First-principles data

At the HSE06 level, the (001) Na3Ca2BiO6 surface in Fddd (5.0 Å slab) shows a CBM depth below vacuum of 1.83 eV. At the HSE06+D3 level, BiSb3S2Se2Te2 in Pm ([100] axis strained by -3.6%, remaining dimensions unchanged) shows a computed energy gap of 0.63 eV. At the r²SCAN+U level, Tl2PuBr2Cl4 in C2/m shows a Vzz(Tl) of 3.00 ×10²¹ V/m², an EFG asymmetry parameter η at the Tl site of 0.89, a Vzz(Br) of 8.97 ×10²¹ V/m², an EFG asymmetry parameter η at the Br site of 0.02, a modulus of the bromine nuclear quadrupole coupling e²Qq/h of 66.9 MHz and a highest ν_NQR(Br) of 33.5 MHz. At the r2SCAN level, YBiCu2O2S2 in P4mm shows a bulk-to-shear modulus ratio of 2.31, a longitudinal acoustic velocity of 4.69 km/s, a shear wave velocity of 2.46 km/s, a Debye sound velocity vD of 2.75 km/s, a characteristic Debye temperature Θ of 328 K and a κL,min of 0.86 W/m-K.